DFT results

| Formula | Space group | System | Theory | Highest power factor over relaxation time (300 K) [×10¹⁰ W/(m K² s)] | Highest power factor over relaxation time (600 K) [×10¹⁰ W/(m K² s)] | Highest power factor over relaxation time (900 K) [×10¹⁰ W/(m K² s)] |
|---|---|---|---|---|---|---|
| Ba2CaSeO6 | Fm-3m | holes | HSE06 + spin-orbit coupling | 34 | 54 | 61 |
| B2Cu2SSe3 | C2, no. 5 | mobile holes (h⁺) | HSE06 + spin-orbit coupling | 8.2 | 27 | 46 |